Computed values

Compound & Space group & Functional & Unit cell volume (Z = 4) [Å³] \\
\hline
HfAlGe & Cmcm, orthorhombic & r2SCAN & 212.1 \\